Simulation summary

La$_2$MgPt$_3$Sn$_4$ [P$\bar{4}$m2, #115] / r²SCAN / per-atom electron population of the occupied La(5d) states 2.1 / band center ε_5d − E$_F$ of occupied La states -2.31 eV / per-atom electron population of the occupied La(4f) states 0.2 / band center ε_4f − E$_F$ of occupied La states -1.60 eV / per-atom electron population of the occupied Pt(5d) states 9.1 / band center ε_5d − E$_F$ of occupied Pt states -3.51 eV
V$_2$RuGa [F$\bar{4}$3m, #216] / r²SCAN / per-atom electron population of the occupied V(3d) states 3.9 / band center ε_3d − E$_F$ of occupied V states -2.00 eV / per-atom electron population of the occupied Ru(4d) states 7.4 / band center ε_4d − E$_F$ of occupied Ru states -2.84 eV / per-atom electron population of the occupied Ga(4s) states 1.2 / band center ε_4s − E$_F$ of occupied Ga states -7.63 eV